r2SCAN run on CaMg8Zn15S24 (11-1) (P1, #1) finished: surface energy = 0.51 J/m²
r2SCAN run on LiErHg2 (331) (Fm-3m, #225) finished: surface energy = 0.96 J/m²
r2SCAN run on Ti3W (111) (Fm-3m, #225), terminated by half a plane of Ti over Ti and W finished: surface energy = 2.24 J/m²
r2SCAN run on Cs4InSn2Bi (10-1) (C2/c, #15) finished: surface energy = 0.20 J/m²
HSEsol run on HfTiCu (001) (P4/nmm, #129), 10.6 Å film (remark: doubtful: it includes the strain energy of another functional's geometry) finished: surface energy = 2.88 J/m²